Simulation summary

formula	method	remark	computed Eg (Tauc) [eV]	index of refraction at 633 nm
amorphous Ta25.6Bi4.2O70.2	r²SCAN with HSE06's shift	a learned potential made the glass	4.489	2.142
amorphous Ta23.4Mg9.1O67.5	r²SCAN with HSE06's shift	a learned potential made the glass	4.683	2.052